Calculated properties

* PdIrVO6 (P-31c): DFT-r2SCAN magnitude of e²qQ/h at the O site 6.29 MHz, highest-frequency O NQR line 1.68 MHz
* La2YO2 (I4/mmm): DFT-r2SCAN calculated density 4.508 g/cm³, ⟨d_NN⟩ 2.700 angstrom, unit-cell parameter a 4.047 angstrom, lattice parameter c 17.93 angstrom, ⟨d⟩ from the Y site to its 20 NNs 4.513 angstrom
* K2SnSi6O15 (P-1): DFT-r2SCAN heat of formation -2.82 eV atom⁻¹
* ZrRu3Ga2 (P-3m1): DFT-r2SCAN C11 345 GPa, C12 146 GPa, C13 140 GPa, C33 373 GPa, C44 81.4 GPa, C14 5.4 GPa
* Pd2AgSe (Cmcm): DFT-r2SCAN Pd 4d contribution to N(E_F) in states per eV per Pd atom 0.49, Ag 4d contribution to N(E_F) in states per eV per Ag atom 0.097, Se 4p contribution to N(E_F) in states per eV per Se atom 0.74
* CdAlSbS (R3m), N_S center, in the growth that favours it most: r2SCAN+rVV10 with HSE06 band edges midgap formation energy 3.08 eV
* NbMoBr6Cl4 (P1): DFT-HSE06 max. abs. magnetic moment per Mo atom (within atomic spheres) 0.66 μ_B
* TiCo3B2 (P6/mmm): DFT-PBEsol lowest ω_opt(Γ) (< 0 if imaginary) 85.80 1/cm
* ScNbCu (P4/nmm): DFT-r2SCAN (remark: metallic, and in good metals electrons carry most of the heat) B/G 2.48, v_l 4.99 km/s, speed of sound (transverse waves) 2.56 km/s, average elastic wave velocity v_m 2.86 km/s, Debye temperature (Θ_D) 329 K, amorphous limit of the lattice thermal conductivity 0.84 W m-1 K-1
* yavapaiite-type BaGe(PO4)2 (C2/m): DFT-r2SCAN maximum polar LO phonon wavenumber 1221 1/cm
* film of Y0.9Si0.1O1.55 on GaN: dielectric-dependent PBE0 (remark: a learned potential made the glass) theoretical E_g (insulator) 6.024 eV
* wurtzite AlAs (P63mc): DFT-r2SCAN average Bader volume per Al atom 7.4 Å3, average Bader volume per As atom 38.4 Å3
* HfVSi2O7 (C2), at 300 K: r2SCAN+U frequency at which the normalised accumulated lattice thermal conductivity reaches 50% 62 1/cm, frequency at which the normalised accumulated lattice thermal conductivity reaches 90% 178 1/cm
* V2Ni21B6 (Fm-3m): DFT-r2SCAN ω_p 2.32 eV, Fermi velocity v_F (rms) 1.63 ×10⁵ m/s, ρ_0λ product 16.3 ×10⁻¹⁶ Ω m², degree of spin polarization of the current 7 %
* monoclinic ZrO2 (P21/c), N_O–Cl_O pair: DFT-HSE06 (remark: the host may rearrange around Cl_O–N_O(+2)) total magnetisation (charge state +2) 0 μ_B
* K4La3CeTe8 (R-3m): r2SCAN+rVV10 atomic volume 38.2 Å³/atom